First-principles data

Calculations on a neutral indium monovacancy (VIn) in Au5InGe (P4/mmm, tetragonal) (28-atom supercell) with HSE06 yield a DOS within ~0.4 eV of E_F of 0.297 states/eV per atom.
With r2SCAN, we obtain for Sr3Ca4 (Immm) an electron spin polarisation at ε_F of -9 %.
With r²SCAN with HSE06 band edges, we obtain for a silicon interstitial (Si_{i}) in K2Ca6Si4O15 (P2/c, monoclinic) (under the most favorable growth conditions for the defect) an energy of formation for net charge +4 with the electron chemical potential at the VBM of -7.72 eV, an energy of formation for net charge +3 with the electron chemical potential at the VBM of -5.29 eV, an energy of formation for net charge +2 with the electron chemical potential at the VBM of -3.13 eV, an energy of formation for net charge +1 with the electron chemical potential at the VBM of 1.89 eV, an energy of formation for net charge 0 with the electron chemical potential at the VBM of 5.58 eV and an energy of formation for net charge -1 with the electron chemical potential at the VBM of 10.44 eV.
Calculations on dibarium nitride (R-3m, rhombohedral) with r2SCAN yield a clean-limit λ_L (r2SCAN, SOC-corrected where applicable) of 110 nm, an intrinsic coherence length ξ_0 (r²SCAN, SOC-corrected where applicable) of 1283 nm, a λ_ep⟨(ħω)²⟩ in r²SCAN, including any correction for spin–orbit coupling of 190 meV² and a r2SCAN logarithmically averaged phonon energy ħω_log, with the spin-orbit coupling correction if any of 13.4 meV.
Calculations on Ca2TiTaN4 (P2/m, monoclinic) with r2SCAN yield a shortest Ta–N bond length of 2.13 Å, a shortest Ti–N bond length of 2.15 Å and a shortest Ca–N bond length of 2.41 Å.
Calculations on L12 MnPt3 (Pm-3m) with r2SCAN yield a magnetization M of 1.14 μB per atom. Measurements on it find a saturation moment per atom of 1.01 μB (Cu3Au type, 0 K, ordered state).
With r²SCAN+rVV10, we obtain for BiAsSe (Pnma, orthorhombic) (T = 300 K) an a-axis κ_ph within one 100 nm crystallite of 1.2 W/m-K, a b-axis lattice thermal conductivity of a single 100 nm grain of 3.6 W/m-K and a c-axis lattice thermal conductivity of a single 100 nm grain of 0.73 W/m-K.
Calculations on the (10-10) surface of TbCo3B2 (P6/mmm) (ending in B over 2 Co and, on the other side, ending in TbCo over B) with r2SCAN yield a surface energy γ̄ (mean of top and bottom surfaces) of 2.62 J m⁻² and a mean tensile surface stress averaged over in-plane directions of 0.6 N/m.
With r²SCAN and PBEsol+U, we obtain for Sr6Fe(CN2)2N3 (P21212, orthorhombic) an ion-clamped dielectric constant of 5.41, an optical refractive index of 2.33, a birefringence δ of 0.257, a normal-incidence reflectance below the band gap of 0.159 and an electronic polarisability of 39.9 Å³ per formula unit.
Calculations on VAu5 (P2/m, monoclinic) ((001) plane strained biaxially by -0.75%) with PBEsol yield a DOS within ~0.4 eV of E_F of 0.692 states/eV per atom, a maximum zone-centre phonon frequency ω_max of the modelled cell of 195.2 cm-1, a largest local spin magnetic moment μ_spin of 2.334 Bohr magnetons, a strain energy per atom of 0.711 meV atom⁻¹ and an average in-plane normal stress (+ tensile, − compressive) of -0.951 GPa.
Calculations on KInTe2 (I4/mcm, tetragonal) with r²SCAN+rVV10 yield a modulus of rigidity of 14.0 GPa, an elastic modulus of 34.5 GPa, a Poisson's ratio of 0.23, a ρ_calc of 5.01 g/cm³, a hydrostatic bulk modulus of 21.3 GPa and an A_U of 0.34.
With r²SCAN+U+rVV10, we obtain for CsCdCrCl6 (P312, trigonal) an E_hull of 47 meV atom⁻¹ and a ρ_calc of 3.03 g/cm³.
Calculations on Ag5ZnGa2 (Pbam, orthorhombic) with r2SCAN yield a modulus of the gallium nuclear quadrupole coupling e²Qq/h of 3.43 MHz and a highest NQR transition frequency for Ga of 1.77 MHz.
Calculations on NbVAu (P-1, triclinic) with r2SCAN yield a formation energy from the elements of -0.07 eV per atom.
Calculations on the 6H-SiC(0001)–Rh2P interface with r²SCAN with HSE06 band edges (remark: this method failed its lab check) yield a Schottky barrier Φ_n of 0.86 eV and a Schottky barrier Φ_p of 2.05 eV.
With r2SCAN, we obtain for Fr3LaSb2O6 (P-3m1) a modulus of the antimony nuclear quadrupole coupling e²Qq/h of 375 MHz, a highest NQR transition frequency for Sb of 113 MHz, a principal EFG component V_zz at the O site of 7.96 ×10²¹ V/m², an O-site field-gradient asymmetry parameter of 0.01, a modulus of the oxygen nuclear quadrupole coupling e²Qq/h of 4.93 MHz and a highest NQR transition frequency for O of 1.48 MHz.
With r²SCAN with HSE06 band edges, we obtain for a substitutional strontium impurity at the yttrium site (SrY) in cubic yttrium oxide (Ia-3, cubic) (8a position with (x, y, z) = (0, 0, 0)) (remark: further charges may be stable) an E_ZPL (electron capture, initial charge 0) of 4.62 eV, a d_FC (electron capture, initial charge state 0) of 1.10 eV, an average phonon energy ⟨ħω⟩ for electron trapping at a defect of charge 0 of 49 meV, a lower limit on the Huang–Rhys factor for electron capture by a center of charge 0 of 22.5, a classical energy barrier to non-radiative electron capture by the defect in charge state 0 of 2.83 eV and a peak emission energy E_em for electron capture at charge 0 (if radiative) of 3.53 eV.
Calculations on Si on Sb's site in Mg2GaSbN4 (Pmn21) with r²SCAN with HSE06 band edges (remark: further charges may be stable) yield an E_ZPL (electron capture, initial charge 0) of 1.49 eV, a d_FC (electron capture, initial charge state 0) of 0.54 eV, an average phonon energy ⟨ħω⟩ for electron trapping at a defect of charge 0 of 68 meV, a lower limit on the Huang–Rhys factor for electron capture by a center of charge 0 of 8.0, a classical energy barrier to non-radiative electron capture by the defect in charge state 0 of 0.42 eV and a peak emission energy E_em for electron capture at charge 0 (if radiative) of 0.95 eV.
With r2SCAN, we obtain for La3Ni4Ga4 (I-43m) a formation energy from the elements of -0.57 eV per atom.
With r²SCAN + spin-orbit coupling, we obtain for Ga2Te2Se (Cc, monoclinic) an electrical conductivity per relaxation time σ/τ of the undoped material in its most conductive direction at 600 K of 1.3e-05 ×10¹⁸ per Ω m s, an electrical conductivity per relaxation time σ/τ of the undoped material in its most conductive direction at 900 K of 0.0021 ×10¹⁸ per Ω m s, an undoped conductivity-to-relaxation-time ratio in the second most conductive principal direction at 600 K of 1.3e-05 ×10¹⁸ per Ω m s, an undoped conductivity-to-relaxation-time ratio in the second most conductive principal direction at 900 K of 0.0020 ×10¹⁸ per Ω m s and a smallest principal value of intrinsic σ/τ at 900 K of 0.0012 ×10¹⁸ per Ω m s.
Calculations on Ag3Zn7 (C2/m, monoclinic) with r2SCAN yield an average Bader charge of Ag of -0.34 e and an average Bader charge of Zn of 0.14 e.
Calculations on weberite-type La3TaO7 with r2SCAN yield an electron density-of-states effective mass of 4.0 m_0, a CB effective density of states at 300 K of 2e+20 cm⁻³, an energy of the next conduction band above the lowest one of 0.03 eV, a hole mass of 2.2 m_0, a hole DOS effective mass of 3.7 m_0 and an effective DOS N_v (T = 300 K) of 1.8e+20 cm⁻³.
With r²SCAN+U+rVV10, we obtain for chromium tetrafluoride (C2/c, monoclinic) a single-axis rms displacement u_rms (Cr, 0 K) of 0.040 Å and a single-axis rms displacement u_rms (F, 0 K) of 0.064 Å.
With r2SCAN, we obtain for PdPt2Bi (Imma, orthorhombic) an average QTAIM atomic volume of Pd of 15.9 Å3, an average QTAIM atomic volume of Pt of 18.9 Å3 and an average QTAIM atomic volume of Bi of 17.9 Å3.